Calculated properties

SrMnIrO6 (P312, no. 149) was studied in r²SCAN+U, where its splitting between the top valence band and the next same-spin band equals 0.30 eV.
Within r²SCAN+U+rVV10, RbTl2MoCl8 (P2/m, no. 10) is found to have a splitting between the top valence band and the next same-spin band of 0.27 eV.
Within r²SCAN+U, SrNiRu2O8 (C2/m) is found to have a splitting between the top valence band and the next same-spin band of 0.17 eV.
Mg6MnFeO8 (P4/mmm) was studied in r²SCAN+U, where its splitting between the top valence band and the next same-spin band equals 0.50 eV.
Mg14MnFeO16 (Pmmm) was studied in r²SCAN+U, where its splitting between the top valence band and the next same-spin band equals 0.24 eV.
FrNiInF6 (Imma, no. 74) was studied in r²SCAN+U, where its splitting between the top valence band and the next same-spin band equals 0.06 eV.
K3PaPu3Se8 (R-3m, no. 166) was studied in r²SCAN+rVV10, where its splitting between the top valence band and the next same-spin band equals 0.61 eV and its ΔE to VB top of opposite spin equals 1.90 eV.
CaFeOSe (Cmc2_1, no. 36) was studied in r2SCAN, where its splitting between the top valence band and the next same-spin band equals 0.77 eV.
Sr2EuV2O8 (R-3m, no. 166) was studied in r2SCAN, where its splitting between the top valence band and the next same-spin band equals 0.00 eV.
CsCuCl2F (Fmmm, no. 69) was studied in r²SCAN+rVV10, where its splitting between the top valence band and the next same-spin band equals 0.37 eV.
Ba3Bi2PuO9 (P-3m1, no. 164) was studied in r2SCAN, where its splitting between the top valence band and the next same-spin band equals 0.67 eV.
AgFeV2O7 (P-1, no. 2) was studied in r²SCAN+U, where its splitting between the top valence band and the next same-spin band equals 0.01 eV.
Within r²SCAN+rVV10, Rb2Cr2GeSe6 (C2/m, no. 12) is found to have a splitting between the top valence band and the next same-spin band of 0.00 eV.
Within r2SCAN, Ca2GaRuO6 (P21/c) is found to have a splitting between the top valence band and the next same-spin band of 0.17 eV.
PuTeCl (P2_1/m, no. 11) was studied in r²SCAN+rVV10, where its splitting between the top valence band and the next same-spin band equals 0.08 eV.
Within r²SCAN+rVV10, LiInPaBr6 (P-31c) is found to have a splitting between the top valence band and the next same-spin band of 0.00 eV and a ΔE to VB top of opposite spin of 0.84 eV.